Formula; Space group; System; Method; Remark; Formation energy with Fermi level at valence band top (charge +3) [eV]; Formation energy with Fermi level at valence band top (charge +2) [eV]; Formation energy with Fermi level at valence band top (charge +1) [eV]; Formation energy with Fermi level at valence band top (charge 0) [eV]; Formation energy with Fermi level at valence band top (charge -1) [eV]; Formation energy with Fermi level at valence band top (charge -2) [eV]
Hf2CN4; No. 164; missing N atom (v_N), 2d site at fractional coordinates 1/3, 2/3, 0.61, in equilibrium with the competing phases the host would decompose into; r2SCAN with HSE06 band edges; further charges may be stable; -1.70; -0.67; 0.82; 3.96; 7.12; 10.60